Calculated properties

Compound	Symmetry	Method	Result
tetragonal AuCu₄Sr₂Sb₃	P4̄m2, #115	DFT-r2SCAN	free-carrier plasma frequency 3.77 eV; r.m.s. Fermi speed 6.80 ×10⁵ m/s; interconnect figure of merit ρλ 26.0 ×10⁻¹⁶ Ω m²; plasma frequency along the direction where it is lowest 2.12 eV; largest intraband plasma frequency 4.37 eV; product of resistivity and electron mean free path along the most favourable axis 20.2 ×10⁻¹⁶ Ω m²
cubic AlZnNiHf	F4̄3m, #216	DFT-r2SCAN	free-carrier plasma frequency 5.31 eV; r.m.s. Fermi speed 6.95 ×10⁵ m/s; interconnect figure of merit ρλ 12.2 ×10⁻¹⁶ Ω m²
tetragonal Zn₄Co	I4/mmm, #139	DFT-r2SCAN	free-carrier plasma frequency 5.73 eV; r.m.s. Fermi speed 8.51 ×10⁵ m/s; interconnect figure of merit ρλ 13.8 ×10⁻¹⁶ Ω m²; plasma frequency along the direction where it is lowest 4.12 eV; largest intraband plasma frequency 6.38 eV; product of resistivity and electron mean free path along the most favourable axis 11.3 ×10⁻¹⁶ Ω m²
rhombohedral RhRu₂Zr₄	R3̄m, #166	DFT-r2SCAN	free-carrier plasma frequency 4.29 eV; r.m.s. Fermi speed 5.32 ×10⁵ m/s; interconnect figure of merit ρλ 15.6 ×10⁻¹⁶ Ω m²; plasma frequency along the direction where it is lowest 4.27 eV; largest intraband plasma frequency 4.30 eV; product of resistivity and electron mean free path along the most favourable axis 15.6 ×10⁻¹⁶ Ω m²